Calculations on TaNiCu2 (Pmmn) with r²SCAN yield a calculated E_gap of 0.00 eV.

Calculations on Dy2Co3Ge5 (C2/c) with r²SCAN yield a formation energy per atom of -0.54 eV per atom.